Simulation summary

At the revTPSS level, Ba2SeS [P4/mmm] shows a formation energy referenced to the Fm-3m phases of BaS and BaSe of 12.03 meV per atom.